Calculations on a substitutional Fe impurity at the Mg site in CuMgVO4 (copper magnesium vanadium oxide) (Cmcm) (in the growth limit that most favours this defect) with r2SCAN with HSE06 band edges yield a defect formation energy at the valence band maximum (q = -1) of 2.90 eV.
With r2SCAN+rVV10 with HSE06 band edges, we obtain for Li in an interstitial position in Y2Se3 (yttrium selenide) (Fddd) (in the growth limit that most favours this defect) a defect formation energy at the valence band maximum (q = +1) of -2.08 eV and a defect formation energy at the valence band maximum (q = 0) of -0.04 eV.